With r2SCAN, we obtain for Bi1 F8 Hg2 K1 (Pmmm, #47) a size of the Bi NMR quadrupolar coupling C_Q of 160 MHz and a highest ν_NQR(Bi) of 26.3 MHz.